| Crystal | Symmetry | Case | Functional | Remark | Result |
|---|---|---|---|---|---|
| CdInPSe | R3m | Y substituting for Cd | DFT-HSE06 | - | transition level above valence band (+1/0) 1.35 eV; transition level below conduction band (+1/0) 0.01 eV |
| glassy Ta28.57O71.43 | - | Sb substituting for Ta, mean over sites | DFT-r2SCAN | the same calculation in HSE06 failed its lab check; a learned potential made the glass | transition level above valence band (+1/0) 0.18 eV; transition level above valence band (0/-1) 2.95 eV; transition level above valence band (-1/-2) 1.81 eV; transition level above valence band (0/-2) 2.38 eV |
| Mg4Te3S | Pmn2_1 | H interstitial | r2SCAN+rVV10 with HSE06 band edges | - | transition level above valence band (+1/-1) 1.43 eV; transition level below conduction band (+1/-1) 1.91 eV |
| brannerite-type cadmium metavanadate | - | Si substituting for vanadium | DFT-HSE06 | - | transition level above valence band (+2/+1) 0.66 eV; transition level below conduction band (+2/+1) 3.03 eV; transition level above valence band (+1/-1) 1.58 eV; transition level below conduction band (+1/-1) 2.10 eV |
| Dy2O3 | Ia-3 | H on O's site | DD-RSH-CAM | further charges may be stable; 4f levels left out | transition level above valence band (+1/-1) 5.92 eV; transition level below conduction band (+1/-1) 0.99 eV |
| Li4TaNb3O12 | R3 | Ti on Nb's site, site 3a at 0 0 0.86 | DFT-HSE06 | further charges may be stable | transition level above valence band (+3/+2) 1.23 eV; transition level below conduction band (+3/+2) 3.88 eV; transition level above valence band (+2/-1) 1.33 eV; transition level below conduction band (+2/-1) 3.78 eV |
| benitoite-type BaSi4O9 | - | As substituting for Si, site 6k at 0.45 0.03 0.25 | r2SCAN with HSE06 band edges | - | transition level above valence band (+1/-1) 3.37 eV; transition level below conduction band (+1/-1) 2.82 eV |
| AcSF | P4/nmm | Ac vacancy | r2SCAN with HSE06 band edges | further charges may be stable | transition level above valence band (+1/-1) 1.31 eV; transition level below conduction band (+1/-1) 1.60 eV; transition level above valence band (-1/-2) 1.39 eV; transition level below conduction band (-1/-2) 1.53 eV; transition level above valence band (-2/-3) 1.43 eV; transition level below conduction band (-2/-3) 1.49 eV |
| RbNaS | P4/nmm | vacancy on the Rb sublattice | r2SCAN+rVV10 with HSE06 band edges | further charges may be stable | transition level above valence band (0/-1) 0.77 eV; transition level below conduction band (0/-1) 2.70 eV |
| NaLiB2N2H10 | P-1 | N vacancy, site 2i at 0.11 0.76 0.14 | DD-RSH-CAM | - | transition level above valence band (+1/-1) 5.28 eV; transition level below conduction band (+1/-1) 2.90 eV |
| diamond cubic Si | Fd-3m | Te on Si's site next to interstitial C | DFT-HSE06 | the host may rearrange around Te_Si–C_i(+1) | transition level above valence band (+2/+1) 0.37 eV; transition level below conduction band (+2/+1) 0.78 eV |
| Sc11Nb3O24 | P1 | Nb on the Sc site, site 1a at 0.18 0.36 0.88 | DD-RSH-CAM | further charges may be stable | transition level above valence band (+2/+1) 4.33 eV; transition level below conduction band (+2/+1) 1.48 eV |
| MgZrN2 | I4_1/amd | Zr on the Mg site | r2SCAN with HSE06 band edges | further charges may be stable; Its formation energy is below zero at every Fermi level, so either the crystal takes up this defect in bulk, or a competing phase that would limit it isn't listed | transition level above valence band (+2/+1) 1.59 eV; transition level below conduction band (+2/+1) 0.01 eV; transition level above valence band (+1/0) 1.59 eV; transition level below conduction band (+1/0) 0.00 eV |
| BiGa2S4 | P4/nnc | Cl on S's site | DFT-HSE06 | - | transition level above valence band (+1/-1) 2.31 eV; transition level below conduction band (+1/-1) 0.99 eV |
| pyrite-type platinum diphosphide | Pa-3 | vacancy on the Pt sublattice | r2SCAN with HSE06 band edges | further charges may be stable | transition level above valence band (-2/-3) 1.09 eV; transition level below conduction band (-2/-3) 0.59 eV; transition level above valence band (-3/-4) 1.36 eV; transition level below conduction band (-3/-4) 0.32 eV |
| Ga2TeS4 | I4/m | Cl substituting for S | r2SCAN+rVV10 with HSE06 band edges | further charges may be stable | transition level above valence band (+1/-1) 1.49 eV; transition level below conduction band (+1/-1) 1.10 eV |
| alpha-quartz germanium dioxide | - | H interstitial | DFT-HSE06 | the host may rearrange around H_i(-1) | transition level above valence band (+1/-1) 4.79 eV; transition level below conduction band (+1/-1) 0.68 eV |
| MgCN2 (magnesium cyanamide) | P6_3/mmc | Li substituting for Mg | DD-RSH-CAM | further charges may be stable | transition level above valence band (0/-1) 1.20 eV; transition level below conduction band (0/-1) 5.41 eV |
| Mg2V2O7 | P-1 | F on O's site, site 2i at 0.13 0.46 0.79 | r2SCAN with HSE06 band edges | - | transition level above valence band (+1/0) 2.78 eV; transition level below conduction band (+1/0) 1.53 eV; transition level above valence band (0/-1) 4.18 eV; transition level below conduction band (0/-1) 0.14 eV |
| WOBr4 (tungsten oxytetrabromide) | I4 | N substituting for O | DFT-HSE06 | further charges may be stable | transition level above valence band (0/-1) 0.71 eV; transition level below conduction band (0/-1) 1.09 eV |
| Sn(IO3)4 (tin(IV) iodate) | P-1 | Al substituting for Sn | r2SCAN+rVV10 with HSE06 band edges | - | transition level above valence band (0/-1) 0.85 eV; transition level below conduction band (0/-1) 3.36 eV |
| sinoite (disilicon dinitride oxide) | - | silicon–nitrogen divacancy (V_Si–V_N) | DFT-r2SCAN | v_N–v_Si can rearrange into a lower defect | transition level above valence band (+2/+1) -0.13 eV; transition level above valence band (+1/0) 0.34 eV |
| CdBe2Se3 | Fdd2 | vacancy on the Cd sublattice | r2SCAN with HSE06 band edges | further charges may be stable | transition level above valence band (+2/0) 0.30 eV; transition level below conduction band (+2/0) 3.04 eV; transition level above valence band (-1/-2) 1.22 eV; transition level below conduction band (-1/-2) 2.12 eV |
| Na2Ca3B5O8(SO4)2(OH)2Cl | C2/c | vacancy on the H sublattice | DFT-HSE06 | - | transition level above valence band (+1/0) 2.38 eV; transition level below conduction band (+1/0) 5.13 eV; transition level above valence band (0/-1) 2.58 eV; transition level below conduction band (0/-1) 4.93 eV |
| pseudocubic Si3P4 | P-43m | S substituting for P | DD-RSH-CAM | further charges may be stable | transition level above valence band (+1/0) 0.88 eV; transition level below conduction band (+1/0) 0.04 eV |
| ferroelectric orthorhombic zirconia | - | F substituting for O, site 4a at 0.13 0.43 0.36 | DD-RSH-CAM | further charges may be stable | transition level above valence band (+1/0) 5.79 eV; transition level below conduction band (+1/0) 0.66 eV |
| Ba3SrZn2W2O12 | R3m | Ba vacancy, site 3a at 0 0 0.25 | DFT-HSE06 | - | transition level above valence band (+2/-2) 1.14 eV; transition level below conduction band (+2/-2) 3.35 eV |
| Li4Ca(BO3)2 | Pnnm | La substituting for Ca | DD-RSH-CAM | further charges may be stable | transition level above valence band (+1/-1) 7.83 eV; transition level below conduction band (+1/-1) 1.45 eV |
| MgO (magnesium oxide) | Fm-3m | vacancy–N defect pair (V_Mg–N_O) | DFT-r2SCAN | N_O–v_Mg can rearrange into a lower defect | transition level above valence band (+1/-1) 1.08 eV; transition level above valence band (-1/-2) 1.56 eV; transition level above valence band (-2/-3) 3.69 eV |
| zinc-blende cadmium sulfide | F-43m | S on the Cd site | DD-RSH-CAM | further charges may be stable | transition level above valence band (+2/+1) 0.56 eV; transition level below conduction band (+2/+1) 2.13 eV; transition level above valence band (+1/0) 1.17 eV; transition level below conduction band (+1/0) 1.51 eV |
| La2MoO6 | I4_1/acd | Mo self-interstitial | r2SCAN with HSE06 band edges | - | transition level above valence band (+6/+4) 1.84 eV; transition level below conduction band (+6/+4) 2.16 eV; transition level above valence band (+4/+3) 2.17 eV; transition level below conduction band (+4/+3) 1.83 eV; transition level above valence band (+1/0) 2.97 eV; transition level below conduction band (+1/0) 1.03 eV |
| 2H-WS2 | P63/mmc | C on S's site next to Mo on W's site | DFT-r2SCAN | - | transition level above valence band (0/-1) 0.35 eV; transition level above valence band (-1/-2) 1.16 eV |